Calculated properties

HSE06 run on Bi2CuInSe5 [#36] finished: computed minimum direct band gap = 0.88 eV, computed band gap with SOC = 0.59 eV, computed smallest direct gap including spin–orbit coupling (SOC) = 0.59 eV
r2SCAN+rVV10 run on BiIrTe [P21/c] finished: computed band gap with SOC = 0.00 eV
derived from displacements and Berry phases for the dielectric response (r2SCAN+U) run on MgMnTi2O6 [#146] finished: average polar-mode frequency ⟨ω⟩ = 304 cm^-1
r2SCAN run on Sc4Mg3Ag [#123] finished: volume-normalised absorption cross-section of a small spherical particle in water over 400–700 nm = 25 μm²/μm³, volume-normalised absorption cross-section of a small spherical particle in water over 700–1350 nm = 7.6 μm²/μm³